DFT results

At the r2SCAN+rVV10 level, Pb4OSe3 [P21/m] shows a volume of the unit cell (Z = 2) of 437.6 Å³.

At the hybrid DFT (HSE06) level, CoCu5Pt [R3m] shows a volume of the unit cell (hexagonal axes) of 265.7 Å³ and a number of atoms in the cell of 21.

At the MS0 level, Cd2InKSe4 [I-42m] (remark: doubtful: it relaxed to a cell whose proportions differ from the given one's by over 8%) shows a volume of the unit cell of 508.3 Å³ and a number of formula units Z of 2.

According to hybrid DFT (HSE06), BeAg2GeTe4 [I-42m] has a volume of the unit cell (16 atoms) of 461.4 Å³ and a volume per atom of 28.84 Å³.

According to DFT (r2SCAN), Co7Pt [Fm-3m] has a volume of the unit cell of 370.2 Å³ and a number of formula units Z of 4.

According to SevenNet-0 (machine-learned potential), CdIn2LaZn [I4mm] has a volume of the unit cell (10 atoms) of 247.8 Å³.

At the DFT (r2SCAN) level, Ge [R-3m] shows a volume of the unit cell (hexagonal axes) of 57.81 Å³ and a number of atoms in the cell of 3.

According to SevenNet-l3i5 (machine-learned potential), Al2BiLaO6 [Fm-3m] has a volume of the unit cell of 439.9 Å³ and a number of atoms in the cell of 40.

At the SevenNet-l3i5+D3(BJ) (machine-learned potential) level, BaGe2O7Zr [Imma] shows a volume of the unit cell of 526.9 Å³, a number of formula units Z of 4 and a volume per atom of 11.97 Å³.

At the DFT (PBE) level, AlNi [C2/m] shows a volume of the unit cell of 148.9 Å³ and a number of formula units Z of 6.

According to DFT (PBE), defect chalcopyrite zinc indium selenide has a volume of the unit cell of 397.2 Å³ and a number of atoms in the cell of 14.

At the DFT (PBE) level, Bi3SbY4 [Pm-3m] shows a volume of the unit cell of 249.4 Å³ and a number of atoms in the cell of 8.

At the hybrid DFT (HSE06) level, NaTlSSe [I212121] shows a volume of the unit cell of 480.1 Å³ and a number of atoms in the cell of 16.

According to r2SCAN+rVV10, BrHMn2Te [C2] has a volume of the unit cell of 231.5 Å³, a number of formula units Z of 2 and a volume per atom of 23.15 Å³.

According to DFT (PBE), Na2O [Fm-3m] has a volume of the unit cell of 178.2 Å³ and a number of formula units Z of 4.

According to PET-MAD-S 1.6 (machine-learned potential), LN-type zinc metatitanate has a volume of the unit cell (hexagonal axes, 30 atoms) of 307.7 Å³ and a volume per atom of 10.26 Å³.

At the DFT (PBE) level, Ni2P2Y [I4/mmm] shows a volume of the unit cell of 141.7 Å³ and a number of atoms in the cell of 10.

According to DFT (r2SCAN), GaMg4Rh [C2/c] has a volume of the unit cell of 482.2 Å³ and a number of atoms in the cell of 24.

According to rigid-ion Morse (force field), rhombohedral BaTiO3 [R3m] (remark: doubtful) has a volume of the unit cell (hexagonal axes, Z = 3) of 192.4 Å³.

At the HSE06+D3 level, BrCdS2Sb [C2/m] shows a volume of the unit cell (20 atoms) of 470.4 Å³.

According to DFT (PBEsol), Zr3Se [Cmcm] has a volume of the unit cell (16 atoms) of 321.1 Å³.

At the rVV10 level, SSe9Zr5 [P3m1] shows a volume of the unit cell of 386.2 Å³ and a number of formula units Z of 1.

According to DFT (r2SCAN), CuRhSe3Te [P-1] has a volume of the unit cell (Z = 2) of 242.5 Å³ and a volume per atom of 20.21 Å³.

According to r2SCAN+rVV10, Au3FeIn20Se32 [C2] has a volume of the unit cell of 3144 Å³ and a number of formula units Z of 2.